DFT results

1. Al2Si2O7 (C2/c), Nd on Al's site, in the growth that favours it most: r2SCAN with HSE06 band edges (remark: further charges may be stable) energy of defect formation with the Fermi level at the gap centre 2.55 eV